* KPd2Br5 (Fdd2): a learned potential, harmonic, on a structure that the potential relaxed and DFT didn't ω_upper/ω_lower of the lowest phonon gap (MLIP, 1 if none) 1.08, zero-point vibrational energy (ZPVE) from a machine-learning interatomic potential 23.7 meV/atom, harmonic lattice entropy at 298 K from ML force field phonons 344.0 J/(mol K)
* Be22 Hf6 Ni1 (Fm-3m, no. 225): a learned potential, harmonic, on a structure that the potential relaxed and DFT didn't ω_upper/ω_lower of the lowest phonon gap (MLIP, 1 if none) 1.09, zero-point vibrational energy (ZPVE) from a machine-learning interatomic potential 73.3 meV/atom, harmonic lattice entropy at 298 K from ML force field phonons 493 J/(mol K)
* Ca1 P1 Pt1 (P63/mmc, no. 194): a learned potential, harmonic, on a structure that the potential relaxed and DFT didn't ω_upper/ω_lower of the lowest phonon gap (MLIP, 1 if none) 1.57, zero-point vibrational energy (ZPVE) from a machine-learning interatomic potential 33.2 meV/atom, harmonic lattice entropy at 298 K from ML force field phonons 102.3 J/(mol K)
* As2 Cd1 Si1 (I-42d, no. 122): PET-OMAD, harmonic (on a structure that the potential relaxed and DFT didn't) ω_upper/ω_lower of the lowest phonon gap (MLIP, 1 if none) 1.62, zero-point vibrational energy (ZPVE) from a machine-learning interatomic potential 35.7 meV/atom, harmonic lattice entropy at 298 K from ML force field phonons 134.8 J/(mol K), lattice specific heat C_v at 298 K (harmonic phonons, ML potential) 91.2 J/(mol K); vs measured: standard entropy 150.8 J/(mol K)
* NaCu3In5 (P6/mmm), element: Na: a learned potential, harmonic, on a structure that the potential relaxed and DFT didn't ω_upper/ω_lower of the lowest phonon gap (MLIP, 1 if none) 1, zero-point vibrational energy (ZPVE) from a machine-learning interatomic potential 20.8 meV/atom, harmonic lattice entropy at 298 K from ML force field phonons 391.5 J/(mol K), centroid of the Na partial VDOS from a machine-learned force field (MLFF) 126 cm^-1, rms displacement of Na along one axis at 298 K from a machine-learned potential 0.167 Å
* H6 Li1 V2 (Immm, no. 71), element: H: a learned potential, harmonic, on a structure that the potential relaxed and DFT didn't ω_upper/ω_lower of the lowest phonon gap (MLIP, 1 if none) 1.88, zero-point vibrational energy (ZPVE) from a machine-learning interatomic potential 167.5 meV/atom, harmonic lattice entropy at 298 K from ML force field phonons 72.9 J/(mol K), centroid of the H partial VDOS from a machine-learned force field (MLFF) 1211 cm^-1, rms displacement of H along one axis at 298 K from a machine-learned potential 0.131 Å
* Cs3 H5 Mg1 (P4/mmm, no. 123): PET-MAD, harmonic (on a structure that the potential relaxed and DFT didn't) ω_upper/ω_lower of the lowest phonon gap (MLIP, 1 if none) 1.58, zero-point vibrational energy (ZPVE) from a machine-learning interatomic potential 81.9 meV/atom, harmonic lattice entropy at 298 K from ML force field phonons 225.9 J/(mol K), lattice specific heat C_v at 298 K (harmonic phonons, ML potential) 149.4 J/(mol K)
* Bi2 Ge1 Se4 (R-3m, no. 166): PET-MAD, harmonic (on a structure that the potential relaxed and DFT didn't) ω_upper/ω_lower of the lowest phonon gap (MLIP, 1 if none) 1, zero-point vibrational energy (ZPVE) from a machine-learning interatomic potential 18.2 meV/atom, harmonic lattice entropy at 298 K from ML force field phonons 328.3 J/(mol K), lattice specific heat C_v at 298 K (harmonic phonons, ML potential) 170.8 J/(mol K)
* Be1 Ge2 Sb4 Zn1 (I-4, no. 82): PET-OMAD, harmonic (on a structure that the potential relaxed and DFT didn't) ω_upper/ω_lower of the lowest phonon gap (MLIP, 1 if none) 1.18, zero-point vibrational energy (ZPVE) from a machine-learning interatomic potential 33.1 meV/atom, harmonic lattice entropy at 298 K from ML force field phonons 285.6 J/(mol K), lattice specific heat C_v at 298 K (harmonic phonons, ML potential) 184.0 J/(mol K)
* H8 Ta3 (Pm-3m, no. 221), element: H: PET-MAD, harmonic (on a structure that the potential relaxed and DFT didn't) ω_upper/ω_lower of the lowest phonon gap (MLIP, 1 if none) 4.67, zero-point vibrational energy (ZPVE) from a machine-learning interatomic potential 182.2 meV/atom, harmonic lattice entropy at 298 K from ML force field phonons 119 J/(mol K), lattice specific heat C_v at 298 K (harmonic phonons, ML potential) 89 J/(mol K), centroid of the H partial VDOS from a machine-learned force field (MLFF) 1295 cm^-1, rms displacement of H along one axis at 298 K from a machine-learned potential 0.126 Å
* NbBi4 (P4/mcc): a learned potential, harmonic, on a structure that the potential relaxed and DFT didn't ω_upper/ω_lower of the lowest phonon gap (MLIP, 1 if none) 1.14, zero-point vibrational energy (ZPVE) from a machine-learning interatomic potential 16.0 meV/atom, harmonic lattice entropy at 298 K from ML force field phonons 256.5 J/(mol K)
* LiCoF4 (Cmmm): a learned potential, harmonic, on a structure that the potential relaxed and DFT didn't ω_upper/ω_lower of the lowest phonon gap (MLIP, 1 if none) 1.01, zero-point vibrational energy (ZPVE) from a machine-learning interatomic potential 57.6 meV/atom, harmonic lattice entropy at 298 K from ML force field phonons 123.6 J/(mol K)
* Hf2Ta3Re (R-3m): a learned potential, harmonic, on a structure that the potential relaxed and DFT didn't ω_upper/ω_lower of the lowest phonon gap (MLIP, 1 if none) 1, zero-point vibrational energy (ZPVE) from a machine-learning interatomic potential 23.8 meV/atom, harmonic lattice entropy at 298 K from ML force field phonons 232.2 J/(mol K)
* Cd1 Cl4 Li2 (P21/m, no. 11): a learned potential, harmonic, on a structure that the potential relaxed and DFT didn't ω_upper/ω_lower of the lowest phonon gap (MLIP, 1 if none) 1.04, zero-point vibrational energy (ZPVE) from a machine-learning interatomic potential 33.9 meV/atom, harmonic lattice entropy at 298 K from ML force field phonons 232.4 J/(mol K)
* F8 Pb1 Zr1 (Pc, no. 7): PET-MAD, harmonic (on a structure that the potential relaxed and DFT didn't) ω_upper/ω_lower of the lowest phonon gap (MLIP, 1 if none) 1, zero-point vibrational energy (ZPVE) from a machine-learning interatomic potential 52.3 meV/atom, harmonic lattice entropy at 298 K from ML force field phonons 232 J/(mol K), lattice specific heat C_v at 298 K (harmonic phonons, ML potential) 210 J/(mol K)
* C1 Ca1 O3 (P6322, no. 182): PET-MAD, harmonic (on a structure that the potential relaxed and DFT didn't) ω_upper/ω_lower of the lowest phonon gap (MLIP, 1 if none) 1.75, zero-point vibrational energy (ZPVE) from a machine-learning interatomic potential 100.1 meV/atom, harmonic lattice entropy at 298 K from ML force field phonons 88.5 J/(mol K), lattice specific heat C_v at 298 K (harmonic phonons, ML potential) 79.5 J/(mol K); vs measured: C1 Ca1 O3 (R-3c): heat capacity 81.88 J/(mol K) (298 K); C1 Ca1 O3 (calcite, R-3c): standard entropy 92.9 J/(mol K)